First-principles data

Task: estimate the DFT-r2SCAN result for a neutral In vacancy (10-fold site) in Sr2Ag3In6 (P31m) (33-atom cell).
Answer: density of states within about 0.4 eV of the Fermi energy 0.433 states/eV per atom